Simulation summary

monoclinic HfTaPd2Si4 (Pm) | PET-OMat-S (machine-learned potential) | cell volume (Z = 1) 127.2 Å³